Simulation summary

We ran r2SCAN+U on orthorhombic DyMnO3 (at T = 300 K) and found that its cubic-to-harmonic force ratio in percent at classical thermal displacements is 15, its four-phonon scattering as a percentage of all scattering of heat-carrying phonons is 7 and its percentage contribution of tunneling to thermal conductivity is 8.